Calculated properties

Crystal	Space group	Theory	d(log moment)/d(log volume)	Bulk modulus −V(∂P/∂V) [GPa]
inverse Heusler Fe2RhSi	-	DFT-r2SCAN	0.68	222
MnPd5P	P4/mmm	DFT-r2SCAN	0.19	170
GdRhIn	P-62m	DFT-r2SCAN	0.04	103
Zr3NiCu2	Cmmm	DFT-r2SCAN	2.24	129
Sc5InGa2	I4/mcm	DFT-r2SCAN	1.64	71.8
Sc5Mg4	I4/mmm	DFT-r2SCAN	1.14	47.8
Ni9Ga2S2	I-4m2	DFT-r2SCAN	5.95	170
TiV2N	P4/nmm	DFT-r2SCAN	6.58	196